DFT results

Formula, Symmetry, System, Functional, Remark, Result
Ba2CeNpS6, No. 14, -, r2SCAN+rVV10, -, formation energy -2.20 eV/atom
Au7Ag5, C2/m, "Zn substituting for Ag (next to 5 Ag and 7 Au), 1 in 15", r2SCAN+rVV10+SOC, doubtful, density of states within about 0.4 eV of the Fermi level 0.242 states/eV per atom
Zr2Pt2Te3Se5, Pm, -, BEEF-vdW, doubtful: the gap is so narrow that the bands may be crossed or inverted, calculated smallest direct gap 0.213 eV
H6K2MgRu, No. 164, -, r2SCAN meta-GGA, -, formation energy -0.41 eV/atom
orthorhombic perovskite sodium antimonate, -, (0 0 1) slab, r2SCAN meta-GGA, -, surface energy 1.39 J/m2
zirconium tungstate (ZrW2O8), No. 164, (0001) slab, r2SCAN+rVV10, -, surface ionization energy 9.32 eV
C10H10Br2CdN2, No. 58, -, r2SCAN+rVV10, -, nearest neighbours (H–C) 1.08 Å; nearest neighbours (N–C) 1.34 Å; nearest neighbours (N–Cd) 2.32 Å; nearest neighbours (Cd–Br) 2.80 Å
tantalum pentoxide (100) [C2/c] deposited on CaGeN2 (100) [I-42d], -, -, r2SCAN+rVV10, -, work of separation 2.55 J/m²; shortest distance across 1.82 Å; interface dipole 1.09 eV
F6PbRbRh, No. 74, -, r2SCAN meta-GGA, -, hole mass (along a) 2.2 m_e; hole mass (along c) 2.4 m_e; hole mass (along b) 2.7 m_e
RbSr4(BO3)3, Ama2, -, HSE06 hybrid DFT, -, calculated least direct gap 6.11 eV; calculated band gap with spin-orbit coupling 6.11 eV
skippenite (Bi2Se2Te), No. 166, -, r2SCAN+rVV10, -, field gradient Vzz (Se) -6.19 ×10²¹ V/m²; field gradient's asymmetry (Se) 0.00
monoclinic molybdenum ditelluride, -, -, r2SCAN+rVV10, -, elastic constant (C44) 21.9 GPa; elastic constant (C55) 1.9 GPa; elastic constant (C66) 47.9 GPa; elastic constant (C15) 1.9 GPa; elastic constant (C25) -2.0 GPa; elastic constant (C35) -1.1 GPa